First-principles data

| compound | space group | theory | result |
|---|---|---|---|
| C₂CsN₇O₆ | P-1 | r2SCAN | m_h* (5° from b) 15 m_e; hole effective mass m_h* at 7° from [100] 27 m_e |
| HfK₃S₈Tb₃ | R-3m | r2SCAN+rVV10 | effective mass of holes in the a–b plane 0.59 m_e; effective mass of holes in the c direction 8.2 m_e |
| GeLiMn₂O₆ | P1 | r2SCAN+U | hole effective mass m_h* at 9° from the b* axis 1.5 m_e; m_h* at 11° from [10−1] 4.0 m_e; m_h* at 16° from [101] 4.3 m_e |
| BaRb₂SnTe₄ | I-42m | r2SCAN+rVV10 | effective mass of holes in the a–b plane 0.98 m_e; effective mass of holes in the c direction 3.4 m_e |
| Mg15ZnO16 | P4/mmm | r2SCAN | effective mass of holes in the a–b plane 2.0 m_e |
| C10H7FN2O2 | P21 | r2SCAN+rVV10 | effective mass of holes in the a direction 18 m_e; m_h* along b 20 m_e |
| F₂OS | P2₁/c | r2SCAN+rVV10 | m_h* along b 5.1 m_e; effective mass of holes at 11° to the bc-plane normal 8.5 m_e; hole eff. mass (11° from c) 17 m_e |
| Br₃FeNa | Ama2 | r2SCAN+U+rVV10 | effective mass of holes in the c direction 14 m_e; effective mass of holes in the a direction 19 m_e; m_h* along b 48 m_e |